We ran r2SCAN+rVV10 on KBr(110) (Fm3̄m) on CaCrO₄(100) (I4₁/amd) and found that its work per unit area to separate the interface into two free surfaces is 0.524 J/m^2, its minimum interfacial distance is 2.48 Å and its interface dipole Δ is -0.913 eV. When HoTe(100) (Fm3̄m) on Ga₂Te₅(121) (I4/m) is calculated with r2SCAN+rVV10 (remark: this method failed a lab check: work of separation), the work per unit area to separate the interface into two free surfaces is 1.11 J/m^2. When LiZn(100) (Fd3̄m) on Ta₂Se(001) (P4/nmm) is calculated with r2SCAN+rVV10, the work per unit area to separate the interface into two free surfaces is 0.67 J/m^2, the minimum interfacial distance is 2.45 Å and the contact potential difference V_CPD is -0.38 eV. When Ag on ZrO2 is measured, the work of adhesion is 0.43 J/m² (liquid metal). We ran r2SCAN+rVV10 on Ag(111) on a polar orthorhombic hafnia-structured ZrO₂(110) substrate (remark: this method failed a lab check: a work of adhesion's change between two substrates) and found that its reversible work per unit area to separate the interface into two free surfaces is 0.98 J/m^2, its work of adhesion W_ad (at most 2γ_metal) is 0.98 J/m^2 and its Young's contact angle is 102 deg. When InSb(110) (F4̄3m) on Bi₂In₄S₉(001) (P2₁/m) is calculated with r2SCAN+rVV10, the work per unit area to separate the interface into two free surfaces is 0.50 J/m^2, the minimum interfacial distance is 2.48 Å and the interface dipole Δ is -0.55 eV. When Fm-3m CeO2(111) on C2221 Y3TaO7(110) is calculated with r2SCAN+rVV10, the work per unit area to separate the interface into two free surfaces is 2.06 J/m^2, the minimum interfacial distance is 2.21 Å and the interface dipole Δ is 0.450 eV. When RbHgF₃(100) (Pm3̄m) on MgS(100) (Fm3̄m) is calculated with r2SCAN+rVV10, the work per unit area to separate the interface into two free surfaces is 1.62 J/m^2, the minimum interfacial distance is 1.90 Å and the interface dipole Δ is -0.426 eV. When CoPt(101) (P4/mmm) on BeO(101̄0) (P6₃mc) is calculated with r2SCAN+rVV10 (remark: this method failed a lab check: work of separation), the work per unit area to separate the interface into two free surfaces is 1.79 J/m^2. We ran r2SCAN+rVV10 on C(0001) (P6₃/mmc) on AgGaS₂(110) (I4̄2d) (remark: this method failed a lab check: work of separation) and found that its work per unit area to separate the interface into two free surfaces is 0.24 J/m^2. In the lab, Ni on ZrO2 shows a work of adhesion of 0.9 J/m² (liquid metal). We ran r2SCAN+rVV10 on Ni(001) on ZrO2(001) (tetragonal zirconia structure) (remark: this method failed a lab check: a work of adhesion's change between two substrates) and found that its reversible work per unit area to separate the interface into two free surfaces is 1.76 J/m^2, its work of adhesion W_ad (at most 2γ_metal) is 1.76 J/m^2 and its Young's contact angle is 113 deg. We ran r2SCAN+rVV10 on R-3c Ti2O3(01-12) on P63mc AlN(11-20) (remark: this method failed a lab check: work of separation) and found that its work per unit area to separate the interface into two free surfaces is 3.04 J/m^2. When V₃Ge(110) (Pm3̄n) on BiTaO₄(110) (Pnna) is calculated with r2SCAN+rVV10 (remark: this method failed a lab check: work of separation), the work per unit area to separate the interface into two free surfaces is 4.44 J/m^2. We ran r2SCAN+rVV10 on AgCd₂GaS₄(010) (Pmn2₁) on Ag₃PSe₄(010) (Pmn2₁) and found that its work per unit area to separate the interface into two free surfaces is 0.69 J/m^2, its minimum interfacial distance is 2.50 Å and its interface dipole Δ is 0.34 eV. We ran r2SCAN+rVV10 on Cu₂ZnGeSe₄(101) (I4̄2m) on WS₂(0001) (P6₃/mmc) and found that its work per unit area to separate the interface into two free surfaces is 0.236 J/m^2, its minimum interfacial distance is 3.32 Å and its interface dipole Δ is -0.0328 eV. When AlSb(100) (F4̄3m) on AlInAs₂(100) (P4̄m2) [zincblende (110)] is calculated with r2SCAN+rVV10, the work per unit area to separate the interface into two free surfaces is 1.31 J/m^2, the minimum interfacial distance is 2.39 Å and the interface dipole Δ is 0.789 eV. When NaF(100) (Fm3̄m) on NaScO₂(0001) (R3̄m), coincidence cell 2 is calculated with r2SCAN+rVV10, the work per unit area to separate the interface into two free surfaces is 0.564 J/m^2, the minimum interfacial distance is 2.09 Å and the interface dipole Δ is 1.66 eV. When InF₃(011̄2) (R3̄c) on ZnSnF₆(011̄2) (R3̄) is calculated with r2SCAN+rVV10, the work per unit area to separate the interface into two free surfaces is 1.25 J/m^2, the minimum interfacial distance is 1.96 Å and the interface dipole Δ is -1.65 eV. We ran r2SCAN+rVV10 on I41/amd Sn(110) on Pm-3m BaNbO3(100) and found that its work per unit area to separate the interface into two free surfaces is 1.19 J/m^2, its minimum interfacial distance is 3.39 Å and its contact potential difference V_CPD is 2.35 eV. When Pd₇Se₂(101̄) (P2₁/c) on ZrO₂(100) (P4₂/nmc) is calculated with r2SCAN+rVV10 (remark: this method failed a lab check: work of separation), the work per unit area to separate the interface into two free surfaces is 1.16 J/m^2. When Ca₄Al₆O₁₃(100) (I4̄3m) on KGa₃(112) (I4̄m2) is calculated with r2SCAN+rVV10, the work per unit area to separate the interface into two free surfaces is 0.82 J/m^2, the minimum interfacial distance is 1.93 Å and the interface dipole Δ is -1.97 eV. When Rh(001) on a β-silicon nitride-structured Si₃N₄(0001) substrate is calculated with r2SCAN+rVV10 (remark: this method failed its lab check), the reversible work per unit area to separate the interface into two free surfaces is 2.77 J/m^2, the work of adhesion W_ad (at most 2γ_metal) is 2.77 J/m^2 and the Young's contact angle is 96 deg. When V₃B₄(001) (Immm) on FeSe₂(010) (Pnnm), coincidence cell 3 is calculated with r2SCAN+rVV10 (remark: this method failed a lab check: work of separation), the work per unit area to separate the interface into two free surfaces is 2.80 J/m^2. We ran r2SCAN+rVV10 on TbAs(100) (Fm3̄m) on PdS(001) (P4₂/m) (remark: this method failed a lab check: work of separation) and found that its work per unit area to separate the interface into two free surfaces is 1.34 J/m^2. When MoSi₂(001) (I4/mmm) on B(011̄2) (R3̄m) is calculated with r2SCAN+rVV10 (remark: this method failed a lab check: work of separation), the work per unit area to separate the interface into two free surfaces is 3.14 J/m^2. When BaO₂(001) (I4/mmm) on Si(110) (Fd3̄m), coincidence cell 4 is calculated with r2SCAN+rVV10, the work per unit area to separate the interface into two free surfaces is 1.90 J/m^2, the minimum interfacial distance is 1.58 Å and the interface dipole Δ is -0.515 eV. When Ti₃SiC₂(0001) (P6₃/mmc) on CuAlS₂(101) (I4̄2d) is calculated with r2SCAN+rVV10 (remark: this method failed a lab check: work of separation), the work per unit area to separate the interface into two free surfaces is 2.61 J/m^2. When F-43m CuBr(110) on F-43m InP(110) is calculated with r2SCAN+rVV10, the work per unit area to separate the interface into two free surfaces is 1.00 J/m^2, the minimum interfacial distance is 2.18 Å and the interface dipole Δ is 0.105 eV. We ran r2SCAN+rVV10 on Pm-3m LiTl(100) on Pm-3n Nb3Ge(100) and found that its work per unit area to separate the interface into two free surfaces is 2.19 J/m^2, its minimum interfacial distance is 2.80 Å and its contact potential difference V_CPD is 0.18 eV. When GaAs(110) (F4̄3m) on CuInSe₂(110) (I4̄2d) is calculated with r2SCAN+rVV10, the reversible work per unit area to separate the interface into two free surfaces is 1.33 J/m^2, the minimum distance across the interface is 2.35 Å and the interface dipole Δ is -0.08 eV. When ZrGeTe₄(010) (Cmc2₁) on La₂Hf₂O₇(110) (Fd3̄m) is calculated with r2SCAN+rVV10, the work per unit area to separate the interface into two free surfaces is 0.466 J/m^2, the minimum interfacial distance is 3.08 Å and the interface dipole Δ is 0.0582 eV. When Pnma CaH2(011) on P21/c Ca3WO6(10-1) is calculated with r2SCAN+rVV10, the work per unit area to separate the interface into two free surfaces is 1.79 J/m^2, the minimum interfacial distance is 2.24 Å and the interface dipole Δ is -0.247 eV. We ran r2SCAN+rVV10 on Al(100) (Fm3̄m) on 4H SiC(101̄0) (remark: this method failed a lab check: work of separation) and found that its work per unit area to separate the interface into two free surfaces is 2.91 J/m^2.